Density: theory against experiment

triclinic Gd2Si2O7
- calculated, r2SCAN: 5.91 g/cm³
- lab: 5.99 g/cm³ (type B (triclinic), powder, X-ray density)

Ce3B2N4 (Immm)
- calculated, PBE: 7.16 g/cm³
- calculated, r2SCAN: 7.1 g/cm³
- lab: 6.86 g/cm³ (orthorhombic, single crystal, calculated from X-ray cell)

NH3BH3 (Pmn21)
- calculated, PBE: 0.7 g/cm³
- calculated, r²SCAN+rVV10: 0.84 g/cm³
- lab: 0.7799 g/cm³ (orthorhombic (low-temperature), 200 K, from measured cell)

UCuAs2 (P4/nmm)
- calculated, PBEsol: 10.54 g/cm³
- calculated, r2SCAN: 9.87 g/cm³
- lab: 10.04 g/cm³ (tetragonal)

parkerite-type Ni3Bi2Se2
- calculated, r2SCAN: 9.15 g/cm³
- calculated, r²SCAN+rVV10: 9.34 g/cm³
- calculated, PBE: 8.97 g/cm³
- lab: 9.21 g/cm³ (Bi2Ni3S2 type (parkerite), single crystal, X-ray density, X-ray diffraction)

CaFe2(PO4)2(OH) (Pbam)
- calculated, r²SCAN+U: 3.59 g/cm³
- lab: 3.615 g/cm³ (melonjosephite, X-ray cell)

Dy3Al5O12 (Ia-3d)
- calculated, r2SCAN: 6.26 g/cm³
- calculated, HSEsol: 6.4 g/cm³
- calculated, HSE06+D3: 6.42 g/cm³
- lab: 6.2 g/cm³ (garnet)

AlB2-type HfB2 (P6/mmm)
- calculated, r²SCAN+rVV10: 11.27 g/cm³
- calculated, PBE: 11.12 g/cm³
- calculated, r2SCAN: 11.21 g/cm³
- calculated, PBEsol: 11.38 g/cm³
- lab: 11.2 g/cm³ (hexagonal, theoretical density)
- lab: 11.1 g/cm³
- lab: 11.01 g/cm³

NaCu2H3S2O10 (C2/m)
- calculated, r²SCAN+U: 3.52 g/cm³
- calculated, r2SCAN: 3.52 g/cm³
- lab: 3.54 g/cm³ (natrochalcite, calculated from measured cell, X-ray cell)

W2Re3 (P42/mnm)
- calculated, r2SCAN: 20.03 g/cm³
- lab: 20 g/cm³ (approximate)

wurtzite ZnSe (P63mc)
- calculated, r2SCAN: 5.267 g/cm³
- calculated, PBEsol: 5.345 g/cm³
- calculated, HSE06: 5.17 g/cm³
- calculated, PBE: 5.073 g/cm³
- calculated, LDA: 5.55 g/cm³
- calculated, r²SCAN+D3(BJ): 5.356 g/cm³
- calculated, r²SCAN+rVV10: 5.34 g/cm³
- calculated, PBE+D3(BJ): 5.309 g/cm³
- lab: 5.28 g/cm³ (wurtzite)
- lab: 5.26 g/cm³ (wurtzite, 300 K)

alpha-CsHF2
- calculated, PBE: 3.66 g/cm³
- lab: 3.86 g/cm³

phosphammite ((NH4)2HPO4)
- calculated, r²SCAN+rVV10: 1.7 g/cm³
- lab: 1.619 g/cm³ (monoclinic)
- lab: 1.62 g/cm³ (288 to 298 K)
- lab: 1.6 g/cm³ (298 K)

CeGa6 (P4/nbm)
- calculated, r2SCAN: 6.65 g/cm³
- calculated, PBE: 6.64 g/cm³
- lab: 6.59 g/cm³ (PuGa6 type, X-ray density, X-ray diffraction)

NaCl-type NdN
- calculated, PBEsol: 8.526 g/cm³
- calculated, PBE: 7.62 g/cm³
- calculated, r²SCAN+rVV10: 7.7 g/cm³
- calculated, r2SCAN: 7.67 g/cm³
- lab: 7.69 g/cm³ (cubic, 298 K)

Ba3Ga3N5 (C2/c)
- calculated, HSE06: 6.02 g/cm³
- calculated, PBEsol: 6.13 g/cm³
- calculated, PBE0: 6.02 g/cm³
- calculated, r²SCAN+rVV10: 6.07 g/cm³
- calculated, r2SCAN: 5.99 g/cm³
- lab: 6.004 g/cm³ (monoclinic, calculated from X-ray cell)